Task: estimate the WC result for SnMoScN (P6₃mc) (remark: doubtful: it includes the strain energy of another functional's geometry).
Answer: energy of formation -0.84 eV/atom

Q: What does r²SCAN give for GaCoPt₂ (I4/mmm)?
A: The energy of formation is -0.44 eV/atom.

Task: estimate the PBEsol result for Hf4NbGa3 (I4/mmm).
Answer: energy of formation -0.38 eV/atom

Measurements on AuSe (C2/m) find a formation enthalpy of -7.9 kJ/mol (monoclinic, 298 K).
Task: estimate the PBE result for gold monoselenide (C2/m).
Answer: energy of formation -0.12 eV/atom

Task: estimate the r²SCAN result for NpMg₅N₅ (C2/m).
Answer: energy of formation -1.07 eV/atom

Task: estimate the r²SCAN result for BaPr2ZnO5 (I4/mcm).
Answer: energy of formation -3.00 eV/atom

Q: What does r²SCAN+rVV10 give for Y3C (Immm)?
A: The energy of formation is -0.27 eV/atom.

Task: estimate the r²SCAN result for Cu₄HfYCaGe₄ (Imm2).
Answer: energy of formation -0.54 eV/atom

Q: What does r²SCAN+rVV10 give for Sc₄PCl₆ (Pbam)?
A: The energy of formation is -2.25 eV/atom.

Q: What does SevenNet-0 (machine-learned potential) give for AuAlZn (P4/nmm) (3 + 3 superlattice)?
A: The energy of formation is -0.31 eV/atom.

Q: What does r²SCAN give for Cu₂VO₇P (Cm)?
A: The energy of formation is -1.84 eV/atom.

Task: estimate the r²SCAN result for Pt₂Rh₃Nb₄ (C2/m).
Answer: energy of formation -0.55 eV/atom